First-principles data

gamma AlTi | DFT (PBEsol) | unit cell volume: 31.51 Å³ | number of atoms in the cell: 2